Simulation summary

1. BeCd6Se7 [R3]: optPBE-vdW conventional cell volume (hexagonal axes, 42 atoms) 1170 Å³